Computed values

At the r2SCAN meta-GGA level, La2IrAuGa (P2_1/m) shows an elastic stiffness C11 of 73.6 GPa, an elastic stiffness C12 of 67.0 GPa, an elastic stiffness C13 of 56.0 GPa, an elastic stiffness C22 of 108 GPa, an elastic stiffness C23 of 60.2 GPa and an elastic stiffness C33 of 74.4 GPa. At the r2SCAN meta-GGA level, the Mössbauer signal from 121Sb nuclei in K3TmSb2O6 (P-3m1) shows an isomer shift at Sb nuclei (InSb standard) of 0.67 mm/s, an electric quadrupole interaction parameter eQV_zz for antimony of 13.91 mm/s, a Vzz(Sb) of -31.7 ×10²¹ V/m² and an EFG asymmetry parameter η at the Sb site of 0.00.